LaIr6B4 [P6/mmm]
functional: r²SCAN
share of the positive part of the expansion at 300 K that modes with a negative Grüneisen parameter cancel, by r2SCAN: 0.00 %
mean linear thermal expansion at 300 K in the full quasi-harmonic approximation by r2SCAN: 6.3 10⁻⁶/K

rock-salt ScN [Fm-3m]
functional: r²SCAN
share of the positive part of the expansion at 300 K that modes with a negative Grüneisen parameter cancel, by r2SCAN: 0.00 %
mean linear thermal expansion at 300 K in the full quasi-harmonic approximation by r2SCAN: 8.2 10⁻⁶/K
thermal pressure coefficient from 300 to 1000 K by r2SCAN: 5.84 MPa/K
experiment: linear thermal expansion coefficient 8.4 10⁻⁶/K (face-centred cubic, 293 to 1343 K)

Zr6GaC4 [Cmcm]
functional: r²SCAN
share of the positive part of the expansion at 300 K that modes with a negative Grüneisen parameter cancel, by r2SCAN: 0.00 %
mean linear thermal expansion at 300 K in the full quasi-harmonic approximation by r2SCAN: 6.2 10⁻⁶/K

GdIrAl2 [Cmcm]
functional: r²SCAN
share of the positive part of the expansion at 300 K that modes with a negative Grüneisen parameter cancel, by r2SCAN: 0.00 %
mean linear thermal expansion at 300 K in the full quasi-harmonic approximation by r2SCAN: 8.6 10⁻⁶/K